GaO (space group I4/mmm) | r2SCAN meta-GGA | net magnetic moment μ: 0.00 μ_B/atom
CaPd6In (space group P-6m2) | r2SCAN meta-GGA | bulk elastic modulus: 131 GPa
NiMn2Te6 (space group P-31m) | HSE06 hybrid DFT | computed band gap Eg: 0.00 eV
LaMg2AuGa (space group I4mm) | r2SCAN meta-GGA | interband part of Im ε(ω) at a photon energy of 0.5 eV: 65 | interband part of Im ε(ω) at a photon energy of 0.75 eV: 45 | interband part of Im ε(ω) at a photon energy of 1 eV: 32 | interband part of Im ε(ω) at a photon energy of 1.25 eV: 28 | interband part of Im ε(ω) at a photon energy of 1.5 eV: 27 | interband part of Im ε(ω) at a photon energy of 2 eV: 17
ZnS2 (space group Pa-3) | r2SCAN meta-GGA | Vzz at the Zn nucleus: 0.41 ×10²¹ V/m² | η of the EFG at Zn: 0.00 | absolute value of eQV_zz/h at the zinc nucleus: 1.22 MHz | highest ν_NQR(Zn): 0.367 MHz | Vzz at the S nucleus: 23.3 ×10²¹ V/m² | η of the EFG at S: 0.00
Ba2SrAg3O6 (space group P4/mmm) | r2SCAN meta-GGA | bulk elastic modulus: 81 GPa
Rb4BiPa3O12 (space group Im-3m) | r2SCAN meta-GGA | average Bader volume per Rb atom: 22.2 Å3 | average Bader volume per Bi atom: 13.1 Å3 | average Bader volume per Pa atom: 15.5 Å3 | average Bader volume per O atom: 14.9 Å3
NdZn3 (space group Pnma) | r2SCAN meta-GGA | Nd-5d N(EF) per eV per Nd atom: 1.21 | Zn-3d N(EF) per eV per Zn atom: 0.010